Computed values

Task: estimate the PET-OMat-S+D3(BJ) (machine-learned potential) result for rhombohedral GaAlO₃ (R3m, no. 160) (-1% biaxial strain parallel to (0001)).
Answer: energy relative to the unstrained cell 2.481 meV/atom and mean in-plane stress, positive in tension -3.877 GPa

Q: What does r²SCAN give for orthorhombic Mg₂Cd₅Te₂Se₅ (Imm2, no. 44)?
A: The theoretical band gap is 1.3 eV.

Task: estimate the HSE06+D3 result for antifluorite potassium hexabromorhenate (Fm3̄m, no. 225).
Answer: largest atomic moment 2.01 μB, magnetisation 0.00 T and lead of parallel spins over the best other order -17 meV per magnetic atom

Q: What does r²SCAN give for cubic Be₃Sb₂O₆ (I4̄3m, no. 217)?
A: The formation energy is -2.2 eV per atom.

Task: estimate the r²SCAN result for orthorhombic TcCdB₄ (Pbam, no. 55).
Answer: formation energy 0.1 eV per atom

Q: What does PBEsol give for Hg2STe (P3m1)?
A: The lowest optical phonon at the zone centre (negative if imaginary) is 17.43 cm⁻¹.

Q: What does EAM (force field) give for tetragonal PtAgCu₂ (I4̄m2, no. 119)?
A: The elastic constant C44 is 70.24 GPa and the Poisson's ratio (Hill average) is 0.362.

Task: estimate the r2SCAN+rVV10 result for triclinic LiAgB₂O₄ (P1̄, no. 2).
Answer: formation energy -2.1 eV per atom